Calculated properties

Task: estimate the DFT (r2SCAN) result for AuBaCaSr₂ (space group P4/mmm).
Answer: elastic tensor component C11 37.2 GPa, elastic tensor component C12 11.9 GPa, elastic tensor component C13 11.7 GPa, elastic tensor component C33 36.4 GPa, elastic tensor component C44 10.2 GPa and elastic tensor component C66 8.7 GPa

Q: What does DFT (r2SCAN) give for Cu₂Lu (space group Imma)?
A: The elastic tensor component C11 is 149 GPa, the elastic tensor component C12 is 69.4 GPa, the elastic tensor component C13 is 103 GPa, the elastic tensor component C22 is 133 GPa, the elastic tensor component C23 is 70.7 GPa and the elastic tensor component C33 is 145 GPa.

Q: What does DFT (r2SCAN) give for PrRuGe (space group P4/nmm)?
A: The elastic tensor component C11 is 175 GPa, the elastic tensor component C12 is 61.8 GPa, the elastic tensor component C13 is 51.1 GPa, the elastic tensor component C33 is 102 GPa, the elastic tensor component C44 is 27.2 GPa and the elastic tensor component C66 is 91.0 GPa.

Q: What does r²SCAN+rVV10 give for La₄PPtS₂ (space group P2/m)?
A: The elastic tensor component C46 is 10.6 GPa.

Q: What does DFT (r2SCAN) give for Ir₅La₈Pt (space group I4̄)?
A: The elastic tensor component C11 is 112 GPa, the elastic tensor component C12 is 48.6 GPa, the elastic tensor component C13 is 50.0 GPa, the elastic tensor component C33 is 113 GPa, the elastic tensor component C44 is 13.8 GPa and the elastic tensor component C66 is 12.8 GPa.

Q: What does r²SCAN+U give for Ni5ZrO4(BO3)2 (space group Pmc21)?
A: The elastic tensor component C11 is 281 GPa, the elastic tensor component C12 is 101 GPa, the elastic tensor component C13 is 99.9 GPa, the elastic tensor component C22 is 270 GPa, the elastic tensor component C23 is 119 GPa and the elastic tensor component C33 is 333 GPa.

Q: What does DFT (r2SCAN) give for AuInS (space group P2₁/c)?
A: The elastic tensor component C46 is -5.7 GPa.

Task: estimate the DFT (r2SCAN) result for MgS₄Ti₂ (space group C2/m).
Answer: elastic tensor component C46 -3.2 GPa

Task: estimate the r²SCAN+rVV10 and r²SCAN result for Se₂Te (space group C2).
Answer: elastic tensor component C46 -11.9 GPa

Q: What does DFT (r2SCAN) give for AlSi₃Y₄ (space group Pmm2)?
A: The elastic tensor component C44 is 59.6 GPa, the elastic tensor component C55 is 46.9 GPa and the elastic tensor component C66 is 92.7 GPa.

Task: estimate the DFT (r2SCAN) result for ZnBeSe2 (space group P-4m2).
Answer: elastic tensor component C11 133 GPa, elastic tensor component C12 27.8 GPa, elastic tensor component C13 54.2 GPa, elastic tensor component C33 112 GPa, elastic tensor component C44 51.8 GPa and elastic tensor component C66 27.3 GPa

Q: What does DFT (r2SCAN) give for IrNZr₆ (space group P1̄)?
A: The elastic tensor component C11 is 230 GPa, the elastic tensor component C12 is 70.8 GPa, the elastic tensor component C13 is 73.5 GPa, the elastic tensor component C22 is 238 GPa, the elastic tensor component C23 is 83.7 GPa and the elastic tensor component C33 is 231 GPa.

Q: What does DFT (r2SCAN) give for CuNiRuSi (space group F4̄3m)?
A: The elastic tensor component C11 is 311 GPa, the elastic tensor component C12 is 205 GPa and the elastic tensor component C44 is 108 GPa.

Task: estimate the DFT (r2SCAN) result for ScYZn (space group P4/nmm).
Answer: elastic tensor component C11 95.0 GPa, elastic tensor component C12 32.2 GPa, elastic tensor component C13 48.6 GPa, elastic tensor component C33 98.2 GPa, elastic tensor component C44 27.3 GPa and elastic tensor component C66 50.6 GPa

Task: estimate the DFT (r2SCAN) result for AgAu₂Ba₈Ir (space group P2/m).
Answer: elastic tensor component C46 -0.9 GPa

Q: What does DFT (r2SCAN) give for AsSeTb (space group Pnma)?
A: The elastic tensor component C44 is 86.7 GPa, the elastic tensor component C55 is 42.4 GPa and the elastic tensor component C66 is 42.7 GPa.